Simulation summary

r2SCAN run on K4NiO4 [I-4] finished: calculated min. direct gap = 0.40 eV
HSE06 run on NaLaPdO3 [C2/m] finished: calculated min. direct gap = 2.54 eV, ρ_calc = 6.13 g/cc, formation energy with respect to competing phases = 34 meV per atom
r2SCAN run on NbRbOF4 [#5] finished: calculated min. direct gap = 5.20 eV
HSE06 run on AgLuTe2 [#10] finished: calculated min. direct gap = 1.70 eV
PBE run on half-Heusler PdYSb finished: calculated min. direct gap = 0.93 eV
r2SCAN run on AgPb2InS4 [C2/m] finished: calculated min. direct gap = 1.39 eV
HSE06 run on sodalite-type LaB3C3 finished: calculated min. direct gap = 2.51 eV
HSE06 run on Hg3Cs2Te4 [#132] finished: calculated min. direct gap = 0.87 eV